Simulation summary

Within r2SCAN, ordered GeTe0.4S1.6 (I-4) is found to have a density of 3.62 g/cm³ and a cohesive energy of 3.47 eV/atom.

FeSi-type RuSi (P213) was studied in r2SCAN, where its density equals 8.24 g/cm³, its energy above competing phases equals -77 meV/atom and its cohesive energy equals 6.14 eV/atom. As measured, it has a density of 8.3 g/cm³ (cubic, T^4).

Ag4CdFe2SnO8 (C2/m) was studied in r2SCAN, where its density equals 6.87 g/cm³, its energy above competing phases equals 26 meV/atom and its cohesive energy equals 4.07 eV/atom.

Within r2SCAN+rVV10, amorphous Hf55Sr25La20 oxide (remark: a learned potential made the glass) is found to have a density of 7.403 g/cm³, a Young's modulus of 94.225 GPa, a mean coordination of the cations of 6.333, a mean bond length of 2.296 Å and a formation energy of -3.650 eV/atom.

Within r2SCAN, Mg2Al2Te2S3 (P-3m1) is found to have a density of 3.40 g/cm³, an energy above competing phases of 32 meV/atom and a cohesive energy of 3.83 eV/atom.

Within PBEsol, Ag2HgSnS3Se (Pc) is found to have a density of 5.888 g/cm³, a mean distance to the nearest neighbour of 2.452 Å, a lattice constant a of 7.204 Å, a lattice constant b of 8.226 Å, a lattice constant c of 8.225 Å and a β of the conventional cell of 124.7 °.

Within r2SCAN, SrCrN2 (I-42d) is found to have a density of 4.87 g/cm³, an energy above competing phases of 183 meV/atom and a cohesive energy of 4.57 eV/atom.

Within r2SCAN, ZnAs2O4 (P42/mbc) is found to have a density of 4.64 g/cm³, an energy above competing phases of 20 meV/atom and a cohesive energy of 4.04 eV/atom. When ZnAs2O4 (leiteite, P21/c) is measured, the density is 4.62 g/cm³ (single crystal).

Within r2SCAN, MgScTiS4 (Imma) is found to have a density of 2.80 g/cm³, an energy above competing phases of 44 meV/atom, a cohesive energy of 4.99 eV/atom and a states at Fermi level of 0.24 per eV per atom.

Within HSE06, Gd7Cu16ZnO32 (P1) is found to have a density of 7.25 g/cm³ and an energy above competing phases of 39 meV/atom.

Cs3RbS2 (P-4m2) was studied in r2SCAN, where its density equals 3.453 g/cm³, its mean distance to the nearest neighbour equals 3.489 Å, its lattice constant a equals 5.713 Å, its lattice constant c equals 8.078 Å and its mean distance from the S site to its 8 nearest neighbours equals 3.499 Å.

Within r2SCAN, Sr3Ta2O7 (I4/mmm) is found to have a density of 7.31 g/cm³, an energy above competing phases of 78 meV/atom, a cohesive energy of 6.53 eV/atom and a states at Fermi level of 0.20 per eV per atom.